First-principles data

TaVO5 in Pnma was studied in r2SCAN, where its unit cell volume (Z = 4) equals 460.3 Å³.

Y3ReO8 in Cmcm was studied in PBEsol, where its conventional cell volume (Z = 4) equals 581.8 Å³.

Within r2SCAN, BaZnAs2O7 in P21/c is found to have a cell volume V (Z = 4) of 645.5 Å³.

Within r2SCAN, Ba2HfZr2O8 in C2/m is found to have a conventional cell volume (Z = 2) of 429.4 Å³.